DFT results

RhPdPt4 in Fddd was studied in r2SCAN meta-GGA, where its E above hull equals 14 meV atom⁻¹, its atomization energy per atom equals 5.40 eV per atom, its DOS at the Fermi level equals 1.43 per eV per atom, its bare electronic specific heat coefficient γ equals 20.16 mJ/(mol K²), its volumetric mass density equals 18.25 g/cm^3 and its ΔHf (incl. SOC) equals -0.020 eV per atom. Hf2Rh2In in P4/mbm was studied in PBEsol+DMFT, where its Sommerfeld coefficient equals 6.325 mJ/(mol K²). FeCo2B in Pnma was studied in r2SCAN meta-GGA, where its E above hull equals 74 meV atom⁻¹, its atomization energy per atom equals 5.26 eV per atom, its DOS at the Fermi level equals 0.59 per eV per atom, its bare electronic specific heat coefficient γ equals 5.56 mJ/(mol K²) and its volumetric mass density equals 8.05 g/cm^3. amorphous 77Al2O3·23TiO2 was studied in r2SCAN+rVV10 (remark: a learned potential made the glass), where its phonon contribution to the entropy at room temperature equals 1.62 k_B per atom and its zero point energy EZP equals 89.2 meV atom⁻¹. Sr2MgPt4Sn3 in P-4m2 was studied in r2SCAN meta-GGA, where its E above hull equals 26 meV atom⁻¹, its atomization energy per atom equals 4.65 eV per atom, its DOS at the Fermi level equals 0.51 per eV per atom, its bare electronic specific heat coefficient γ equals 11.9 mJ/(mol K²), its volumetric mass density equals 9.71 g/cm^3 and its ΔHf (incl. SOC) equals -0.835 eV per atom. Within r2SCAN meta-GGA, LaPdAu4 in F-43m is found to have an E above hull of 82 meV atom⁻¹, an atomization energy per atom of 4.16 eV per atom, a DOS at the Fermi level of 0.59 per eV per atom, a bare electronic specific heat coefficient γ of 8.34 mJ/(mol K²), a volumetric mass density of 14.32 g/cm^3 and a ΔHf (incl. SOC) of -0.562 eV per atom. Within r2SCAN meta-GGA, LaCuGa5 in P4/mmm is found to have an E above hull of 160 meV atom⁻¹, an atomization energy per atom of 3.46 eV per atom, a DOS at the Fermi level of 0.38 per eV per atom, a bare electronic specific heat coefficient γ of 6.30 mJ/(mol K²) and a volumetric mass density of 6.74 g/cm^3. MnPd4Au7 in P-1 was studied in r2SCAN meta-GGA, where its E above hull equals 21 meV atom⁻¹, its atomization energy per atom equals 3.81 eV per atom, its DOS at the Fermi level equals 0.35 per eV per atom, its bare electronic specific heat coefficient γ equals 9.8 mJ/(mol K²), its volumetric mass density equals 15.68 g/cm^3 and its ΔHf (incl. SOC) equals -0.187 eV per atom. Sr2NiRh3Sb4 in P-4m2 was studied in r2SCAN meta-GGA, where its E above hull equals 23 meV atom⁻¹, its atomization energy per atom equals 4.19 eV per atom, its DOS at the Fermi level equals 0.55 per eV per atom, its bare electronic specific heat coefficient γ equals 13.0 mJ/(mol K²), its volumetric mass density equals 7.80 g/cm^3 and its ΔHf (incl. SOC) equals -0.708 eV per atom. BaPd2In2 in P21/m was studied in r2SCAN+rVV10, harmonic, where its edge wavenumber ratio ν_high/ν_low for the first gap in the r2SCAN lattice vibration spectrum (1 in the absence of a gap) equals 1, its zero-point energy (ZPE) calculated with r2SCAN equals 18.9 meV atom⁻¹ and its harmonic vibrational entropy at 298 K from r2SCAN equals 229.0 J/(mol K). Within r2SCAN+rVV10, Cd2TeS in I-42d is found to have a Cv(50 K) of 44.0 J/(mol K), a Cv(100 K) of 71.2 J/(mol K), a Cv(200 K) of 90.0 J/(mol K), a Cv(298 K) of 95.2 J/(mol K), a Cv(600 K) of 98.4 J/(mol K) and a Cv(1000 K) of 99.2 J/(mol K). La3Pt2Zn2Ge4 in Immm was studied in r2SCAN meta-GGA, where its E above hull equals 0.0 meV atom⁻¹, its atomization energy per atom equals 4.73 eV per atom, its DOS at the Fermi level equals 0.38 per eV per atom, its bare electronic specific heat coefficient γ equals 9.8 mJ/(mol K²), its volumetric mass density equals 8.65 g/cm^3 and its ΔHf (incl. SOC) equals -0.946 eV per atom. LiPb2PdO6 in P2_1/c was studied in r2SCAN meta-GGA, where its E above hull equals 37 meV atom⁻¹, its atomization energy per atom equals 3.88 eV per atom, its DOS at the Fermi level equals 0.29 per eV per atom, its bare electronic specific heat coefficient γ equals 6.7 mJ/(mol K²), its volumetric mass density equals 8.73 g/cm^3 and its ΔHf (incl. SOC) equals -0.990 eV per atom. amorphous Al57B22Ge16Ti5 oxide was studied in r2SCAN+rVV10 (remark: a learned potential made the glass), where its phonon contribution to the entropy at room temperature equals 1.68 k_B per atom and its zero point energy EZP equals 96.4 meV atom⁻¹. Pd12Cu6Te in R-3 was studied in r2SCAN meta-GGA, where its E above hull equals 38 meV atom⁻¹, its atomization energy per atom equals 4.04 eV per atom, its DOS at the Fermi level equals 0.68 per eV per atom, its bare electronic specific heat coefficient γ equals 30.6 mJ/(mol K²), its volumetric mass density equals 10.93 g/cm^3 and its ΔHf (incl. SOC) equals -0.102 eV per atom. Within r2SCAN meta-GGA, Ni7Rh2Cu2 in P-1 is found to have an E above hull of 38 meV atom⁻¹, an atomization energy per atom of 4.62 eV per atom, a DOS at the Fermi level of 0.96 per eV per atom, a bare electronic specific heat coefficient γ of 24.9 mJ/(mol K²) and a volumetric mass density of 9.85 g/cm^3. NdCoSb2 (100) in P4/nmm (slab thickness = 4.3 Å) was studied in PBEsol+DMFT, where its Sommerfeld coefficient equals 4.812 mJ/(mol K²). Within r2SCAN+rVV10, La7AsS5 in Cmcm is found to have an E above hull of 49 meV atom⁻¹, an atomization energy per atom of 5.84 eV per atom, a DOS at the Fermi level of 0.50 per eV per atom, a bare electronic specific heat coefficient γ of 15.5 mJ/(mol K²) and a volumetric mass density of 5.82 g/cm^3. Within r2SCAN, harmonic, Li4ZnGa2 in R-3m is found to have an edge wavenumber ratio ν_high/ν_low for the first gap in the r2SCAN lattice vibration spectrum (1 in the absence of a gap) of 1.06, a zero-point energy (ZPE) calculated with r2SCAN of 43.7 meV atom⁻¹ and a harmonic vibrational entropy at 298 K from r2SCAN of 192.5 J/(mol K). Ni7Ge in P-6m2 (biaxially strained by +3.6% in the (0001) plane, cell otherwise fixed) was studied in PBEsol+DMFT, where its Sommerfeld coefficient equals 116.88 mJ/(mol K²). Within r2SCAN+rVV10, HgSiSe2 in I4/mcm is found to have an E above hull of 99 meV atom⁻¹, an atomization energy per atom of 3.02 eV per atom, a DOS at the Fermi level of 0.18 per eV per atom, a bare electronic specific heat coefficient γ of 1.72 mJ/(mol K²), a volumetric mass density of 5.61 g/cm^3 and a ΔHf (incl. SOC) of -0.270 eV per atom. FeNiSe4 in C2/m was studied in PBEsol+DMFT, where its Sommerfeld coefficient equals 30.378 mJ/(mol K²). LaCo2GeSb in P4/nmm was studied in PBEsol+DMFT, where its Sommerfeld coefficient equals 17.300 mJ/(mol K²). Hf3Zr3PdSb2 in P-62m was studied in PBEsol+DMFT, where its Sommerfeld coefficient equals 13.761 mJ/(mol K²).